DFT results

ThFe3Ni2 (P6/mmm) by DFT (r2SCAN) => cell volume V 89.10 Å³, number of formula units Z 1
orthorhombic Ti$_{3}$SnO$_{8}$ (Immm) by hybrid DFT (HSE06) => cell volume (24 atoms) 258.2 Å³, volume per atom 10.76 Å³
B2 TiRu by MACE-MPA-0 (machine-learned potential) => volume of the unit cell (Z = 1) 29.13 Å³
monoclinic AlV$_{3}$O$_{6}$ (C2) by r2SCAN+U => unit cell volume (Z = 8) 850.4 Å³
monoclinic PdTe$_{5}$ (C2/m) by PET-OMat-S (machine-learned potential) => volume of the conventional unit cell 353.8 Å³, number of formula units Z 2
NbPt3 (Pm-3m) by DFT (r2SCAN) => cell volume V 62.83 Å³, number of atoms in the cell 4
hexagonal Y2O2S (P-3m1) by DFT (PBEsol) => unit-cell volume (Z = 1) 80.00 Å³, volume per atom 16.00 Å³
chalcopyrite CdSnP2 (I-42d) by PET-OMat-S (machine-learned potential) => cell volume (16 atoms) 419.5 Å³